Calculated properties

Ca2Ni2Zn (Immm) / r²SCAN / ε2^inter(3 eV) 9.0 / ε2^inter(5 eV) 3.0